DFT results

Compound, Symmetry, Theory, Remark, Result
tetragonal BaCN₂, -, r2SCAN+rVV10, -, total magnetic moment per formula unit 0.00 μB
GaTiCo₂, No. 225, rVV10, -, net moment 1.0 μB per formula unit
Th2Sb, I4/mmm, PBE, -, total spin moment 0.00 μB per formula unit
Co₂LaF₇, No. 8, r2SCAN+U, the magnetic order is undecided, magnetic moment per formula unit 6.0 μB
Mo₅Ge₃, No. 193, LAK, -, net moment per formula unit 2.3 μB
Fe₅Ni₂Li₅O₁₂, No. 5, r²SCAN, -, magnetic moment 9.00 μB per formula unit
FeCo₂MgCs₃O₈, No. 81, HSE06, -, total magnetic moment 0.00 μB/formula unit
Yb2HfO4, Pbam, r²SCAN, -, net magnetic moment 0.00 μB/formula unit
TaZr₂, No. 164, r²SCAN, -, total magnetic moment 0.00 μB/formula unit
SnZr₂Se₅, No. 8, r2SCAN+rVV10, -, net moment per formula unit 0.00 μB
Fe₂AgNa₃O₆, No. 164, r2SCAN+U, the magnetic order is undecided, total spin moment 2.00 μB per formula unit
Mn₃LiRb₄F₁₂, No. 229, r2SCAN+U, -, total spin moment 0.00 μB/formula unit
Sn₇PtAg₁₆Te₁₆Se₈, No. 6, r2SCAN+rVV10, -, total magnetic moment 0.00 μB/formula unit
Fe₂Y₅Te₂, No. 63, r2SCAN+rVV10, -, magnetic moment 0.00 μB per formula unit
La₂NHCl₂, No. 72, HSE06, -, total magnetic moment per formula unit 0.00 μB
epsilon-Fe₃N, -, r2SCAN+rVV10, -, total magnetic moment 7.21 μB per formula unit
Ba2Sr6YbS9, P-31m, r2SCAN+rVV10, -, magnetic moment 0.00 μB/formula unit
GeSiS4, I-4, r2SCAN+rVV10, -, total spin moment per formula unit 0.00 μB
Sn₂GaBr₅, No. 14, r2SCAN+rVV10, -, net magnetic moment 0.00 μB/formula unit
PbHoCuSe3, Pnma, r²SCAN, 4f moments left out, magnetic moment 0.00 μB/formula unit
Bi₃Mn₂Y₃O₁₄, No. 166, r²SCAN, -, magnetic moment 0.15 μB/formula unit
GdSF, No. 129, PBEsol, other calculations of this phase find no net moment, total spin moment 7.00 μB/formula unit
MnNa₂O₂, No. 164, PBEsol+SOC, another spin order may be lower, total spin moment per formula unit 4.17 μB
CuAu₃Co, No. 15, PBEsol, not the ground state, magnetic moment 1.67 μB per formula unit
PdNiMn₂, No. 129, r²SCAN, not the ground state; doubtful: it relaxed to a cell whose proportions differ from the given one's by over 8%, magnetic moment 9.08 μB per formula unit
K2VW5O18, Cmmm, PBE+U, another spin order may be lower, magnetic moment 0.99 μB/formula unit
PaHCl, No. 166, r2SCAN+rVV10, -, net moment 0.94 μB per formula unit
Pt₅Nb₁₁, No. 121, r²SCAN, -, magnetic moment per formula unit 0.00 μB
V₂ZrMnO₆, No. 1, r2SCAN+U, -, magnetic moment 1.0 μB per formula unit
1T-ZrS₂, No. 164, r²SCAN, -, total magnetic moment per formula unit 0.00 μB
Yb₂OF₂, No. 164, r²SCAN, -, magnetic moment 0.00 μB/formula unit
EuBr₂, No. 62, r2SCAN+rVV10, -, net magnetic moment 7.00 μB per formula unit